Computed values

tetragonal Rb2BaOs2O7 (space group I4/mmm, tetragonal) by r2SCAN meta-GGA => largest spin moment within a sphere 1.00 μB
MgHgS2 (space group Pmc21) by r2SCAN meta-GGA => energy above hull 35 meV/atom, cohesive energy 2.94 eV/atom, density 4.94 g/cm³, formation energy with spin-orbit coupling -0.930 eV/atom
tetragonal Ti4BiSb (space group I4mm, tetragonal) by r2SCAN meta-GGA => magnetic moment 0.30 μB/atom
amorphous SiC1.333N (3.053 g/cc) by r²SCAN+rVV10 (remark: a learned potential made the glass) => Young's modulus 320 GPa, mean coordination 3.45, mean bond length 1.686 Å, formation energy -0.287 eV/atom, pressure 4.2 GPa
La3BO3N2 (space group Pnma), N on B's site by HSE06 hybrid DFT (remark: further charges may be stable) => transition level above valence band (+2/0) 1.18 eV, transition level below conduction band (+2/0) 0.97 eV
Sn2GeSi (space group I-42d) by GW (G0W0@r²SCAN) => theoretical band gap 0.50 eV
Ba2ZnO2Cl2 (space group C2/m) by SCAN+rVV10 (remark: doubtful) => hole mass (harmonic mean over directions) 3.119 m_e
trigonal SrLaIr (space group P3m1, trigonal) by DFT (PBEsol) => density of states within about 0.2 eV of the Fermi level 0.463 states/eV per atom, shear modulus (Hill average) 10.10 GPa, Young's modulus (Hill average) 26.85 GPa, elastic constant C11 58.62 GPa, elastic constant C12 22.53 GPa, elastic constant C13 15.49 GPa
orthorhombic Mn6O5F7 (space group Amm2, orthorhombic) by HSE06 hybrid DFT => sizes of the largest moments within atomic spheres (Mn) 3.61 μB, sizes of the largest moments within atomic spheres (O) 0.10 μB
orthorhombic ScAlSe3 (space group Ama2, orthorhombic), positive charge carriers (holes) by HSE06 + SOC => Seebeck coefficient at 300 K (doping 1e+18 per cm³) 462 μV/K, Seebeck coefficient at 300 K (doping 1e+19 per cm³) 269 μV/K, Seebeck coefficient at 300 K (doping 1e+20 per cm³) 104 μV/K, Seebeck coefficient at 300 K (doping 1e+21 per cm³) 28 μV/K
trigonal FeInIrO6 (space group P-31c, trigonal) by HSE06 hybrid DFT => theoretical least direct gap 1.22 eV
hexagonal Zr5Zn4 (space group P63/mcm, hexagonal) by r2SCAN meta-GGA => mean Bader basin volume (Zr) 17.5 Å³, mean Bader basin volume (Zn) 21.2 Å³
monoclinic Sr3Ga2Ge2 (space group C2/m, monoclinic) by r2SCAN meta-GGA => absorption of a small sphere in water (400 to 700 nm) 15 μm²/μm³, absorption of a small sphere in water (700 to 1350 nm) 6.4 μm²/μm³
AgScP2Se6 (space group P-31c) by r²SCAN + SOC => undoped Seebeck coefficient (a, 900 K) -208 μV/K, undoped Seebeck coefficient (c, 900 K) 778 μV/K
Ca3SbBO3 (space group P63/mmc), Si on B's site by r²SCAN with HSE06 band edges => transition level above valence band (+1/0) 0.77 eV, transition level below conduction band (+1/0) 2.12 eV, transition level above valence band (0/-1) 1.52 eV, transition level below conduction band (0/-1) 1.37 eV
pseudobrookite ferric titanate, (001) face, terminated by Fe over O, from the bulk band edges by r²SCAN+U => surface electron affinity 3.28 eV
cubic LiScPtSn (space group F-43m, cubic) by MS2 => hole mass (harmonic mean over directions) 0.324 m_e
orthorhombic Ba3SiS5 (space group Pnma, orthorhombic), at a temperature of 600 K by r²SCAN+rVV10 => frequency below which heat is carried (50%) 33 cm-1, frequency below which heat is carried (90%) 87 cm-1
orthorhombic Sr3Ca4Bi4 (space group Immm, orthorhombic) by r²SCAN+rVV10 => states at Fermi level with spin-orbit coupling 0.34 per eV per atom
orthorhombic AgCu2PS4 (space group Pmn21, orthorhombic) by r2SCAN meta-GGA => energy above hull 0.0 meV/atom, cohesive energy 3.57 eV/atom, density 4.43 g/cm³
Pb4STe3 (space group R3m) by GAM (remark: doubtful: it includes the strain energy of another functional's geometry) => formation energy -0.22 eV/atom
rhombohedral SrNi2In (space group R-3m, rhombohedral) by r2SCAN meta-GGA => mean Bader charge (Sr) 1.35 e, mean Bader charge (Ni) -0.60 e, mean Bader charge (In) -0.14 e
Ti2Fe3Ir (space group P63/mmc) by r2SCAN meta-GGA => width of hyperbolic range 0.00 eV, mean interband ε2 from 800 to 2500 nm 49
orthorhombic HfCoNiPt (space group Pmmm, orthorhombic) by r²SCAN + SOC => orbital moments (spins along c, Pt) 0.029 μB
trigonal SrCaVF6 (space group P-31c, trigonal) by r²SCAN+U => magnetic moment 0.33 μB/atom
C40 TiSi2 (space group P6222) by r2SCAN meta-GGA => formation energy -0.51 eV/atom [experimental value: TiSi2 (Fddd): formation enthalpy -42.9 kcal/mol (298 K)]
monoclinic C9H14N4O4 (space group P21, monoclinic) by r²SCAN+rVV10 shifted to the HSE06 gap => refractive index at long wavelengths 1.69, electronic permittivity 2.85, refractive index at 589 nm 1.71, birefringence at long wavelengths 0.275, birefringence at 589 nm 0.310, Abbe number 34
triclinic AgCN4H4 (space group P-1, triclinic), positive charge carriers (holes) by HSE06 + SOC => Seebeck coefficient at 900 K (doping 1e+18 per cm³) 714 μV/K, Seebeck coefficient at 900 K (doping 1e+19 per cm³) 516 μV/K, Seebeck coefficient at 900 K (doping 1e+20 per cm³) 319 μV/K, Seebeck coefficient at 900 K (doping 1e+21 per cm³) 134 μV/K
TiSb2(110)/cubic GeTe(100) junction by r²SCAN+rVV10 => shortest distance across 2.69 Å, interface dipole 0.18 eV
Ba3SSe2 (space group P-3m1), +1% biaxial strain in the (11-20) plane by GW (G0W0@r²SCAN) => theoretical band gap 3.42 eV
hexagonal TiRhSn (space group P63/mmc, hexagonal), lattice parameters set to TiRhGe values by DFT (PBEsol) => density of states within about 0.2 eV of the Fermi level 0.610 states/eV per atom, Drude plasma energy (mean over directions) 5.637 eV, Drude plasma energy (in the basal plane) 4.015 eV, Drude plasma energy (along c) 7.943 eV, resistivity times mean free path, ρλ (mean over directions) 8.581 10⁻¹⁶ Ω m², resistivity times mean free path, ρλ (in the basal plane) 16.72 10⁻¹⁶ Ω m²
monoclinic Na3CuSnSe4 (space group P21/c, monoclinic) by r²SCAN+rVV10 shifted to the HSE06 gap => refractive index at 589 nm (nearly perpendicular to the ab plane) 2.56, refractive index at 589 nm (along b) 2.88, refractive index at 589 nm (at 9° from a) 2.94